Calculated properties

Cs2CuPdO4 in Amm2
functional: r2SCAN+U
unit cell volume: 368.5 Å³
number of formula units Z: 2

In4B in P2/m
functional: DFT-r2SCAN
unit cell volume (Z = 16): 1828 Å³

MgHg4STe4 in Imm2
functional: DFT-r2SCAN
unit cell volume: 656.2 Å³
number of formula units Z: 2
volume per atom: 32.81 Å³

H5NBr2 in Imm2
functional: PET-OMAD-S+D3(BJ) (machine-learned potential)
unit cell volume (Z = 2): 239.3 Å³

SiO2 in Pccn
functional: MACE-MPA-0 (machine-learned potential)
unit cell volume: 335.5 Å³
number of formula units Z: 8

Zn2Si2P3Sb in C2
functional: PET-OMat-S (machine-learned potential)
unit cell volume: 340.8 Å³
number of atoms in the cell: 16
volume per atom: 21.30 Å³

ZrNi2Si2 in P4/nmm
functional: PET-OMat-S (machine-learned potential)
unit cell volume (Z = 2): 137.2 Å³

IrGa2 in Fm-3m
functional: AM05+SOC
unit cell volume: 201.4 Å³
number of atoms in the cell: 12
volume per atom: 16.78 Å³

BaIr2Ni in R3m
functional: HISS
unit cell volume (hexagonal axes): 264.7 Å³
number of atoms in the cell: 12

KCdI3 in Pm-3m
functional: CHGNet 0.3.0 (machine-learned potential)
unit cell volume: 216.2 Å³
number of formula units Z: 1
volume per atom: 43.25 Å³

TiTaC2 in R-3m
functional: DFT-r2SCAN
unit cell volume (hexagonal axes): 127.8 Å³
number of atoms in the cell: 12

InAlF4 in C2/c
functional: DFT-r2SCAN
unit cell volume: 321.8 Å³
number of formula units Z: 4
volume per atom: 13.41 Å³

MgZn2Ga2 in I4/mmm
functional: DFT-r2SCAN
unit cell volume (Z = 2): 173.2 Å³

Sr3RhIn3Ge2 in P-62m
functional: DFT-r2SCAN
unit cell volume (Z = 1): 226.3 Å³

MoPtS4 in P2/m
functional: rev-vdW-DF2
unit cell volume: 111.4 Å³
number of atoms in the cell: 6

KHCl2 in I4/mcm
functional: PET-MAD-S 1.6 (machine-learned potential)
unit cell volume (16 atoms): 375.4 Å³
volume per atom: 23.46 Å³

Zr2RuO6 in Pbcn
functional: DFT-r2SCAN
unit cell volume: 425.5 Å³
number of formula units Z: 4
volume per atom: 11.82 Å³

ScAl2N3 in P-3m1
functional: SevenNet-l3i5 (machine-learned potential)
unit cell volume (Z = 2): 134.5 Å³

FeCoAl in P-3m1
functional: DFT-r2SCAN
unit cell volume (Z = 2): 70.50 Å³

α-Zn2V2O7 in C2/c
functional: DFT-r2SCAN
unit cell volume (Z = 4): 579.0 Å³
volume per atom: 13.16 Å³

Ho2(BF4)3F3 in C2
functional: DFT-HSE06
unit cell volume: 572.4 Å³
number of formula units Z: 2
volume per atom: 14.31 Å³

BaAg2MnO6 in P4/nmm
functional: DFT-r2SCAN
unit cell volume: 284.2 Å³
number of formula units Z: 2
volume per atom: 14.21 Å³

Cs3MnF7 in P4/mbm
functional: r2SCAN+U
unit cell volume: 433.4 Å³
number of atoms in the cell: 22

YAu in Cmcm
functional: DFT-r2SCAN
unit cell volume: 190.2 Å³
number of formula units Z: 4